According to r2SCAN+rVV10, hexagonal La(0001) on top of cubic PbSe(111) has a shortest nearest-neighbor distance across the interface of 2.85 Å. At the PBEsol+D3(BJ) level, AgSb2Te4 [R-3m] shows a density of electronic states g(E) within roughly 0.2 eV on either side of the Fermi level of 0.465 states/eV per atom. At the r²SCAN level, SrPd3Ag9 [C2/m] shows a width of the photon-energy range with hyperbolic dispersion of 0.00 eV and an average interband ε₂ between 800 and 2500 nm of 32. At the MEAM (force field) level, CoMn [Pmma, #51] (-0.5% equibiaxial strain in (001)) shows an energy difference ΔE with respect to the unstrained lattice of 0.437 meV atom⁻¹ and an average in-plane normal stress (+ tensile, − compressive) of -1.227 GPa. At the r²SCAN level, Cd2ZnSTe2 [C222, #21] shows a minimum optical phonon frequency ω_min at the Γ point (imaginary modes negative) of 28.50 cm-1. According to r²SCAN, Ni3CuO [Pm-3m] has a bulk modulus B0 of 176 GPa. At the HSE level, GeReO4 [P2_1/c, #14] shows a computed minimum vertical gap between the valence and conduction bands of 2.01 eV, a mass density of 8.71 g/cc and an energy relative to competing phases of 66 meV atom⁻¹. At the r2SCAN + SOC level, Mn2VGe [Fm-3m] shows a Mn orbital moment for magnetization along the a axis of 0.008 μ_B and a V orbital moment for magnetization along the a axis of -0.018 μ_B. According to r2SCAN+rVV10 with HSE06 band edges, R-3m SmSI(0001) on P42/mnm TiO2(101) (remark: 4f levels left out) has a VBO (SmSI relative to TiO2) of 0.77 eV and a CBO (SmSI relative to TiO2) of 0.57 eV. At the r²SCAN level, BaGa2O7B2 [R32, #155] shows an ab-plane hole mass of 34 m0 and an effective hole mass along the crystallographic c axis of 12 m0. At the r²SCAN level, perovskite CdCsF3 shows an average self-force constant of Cs of 42 N/m, an average self-force constant of Cd of 167 N/m and an average self-force constant of F of 68 N/m. According to r²SCAN, Ga3Ir4Sc [P4/mmm, #123] has a 3d-projected electron count per Sc site in the occupied bands of 1.9, a DOS-weighted average of E − EF over occupied Sc 3d states of -3.37 eV, a 5d-projected electron count per Ir site in the occupied bands of 8.1, a DOS-weighted average of E − EF over occupied Ir 5d states of -3.28 eV, a 4s-projected electron count per Ga site in the occupied bands of 1.0 and a DOS-weighted average of E − EF over occupied Ga 4s states of -8.32 eV.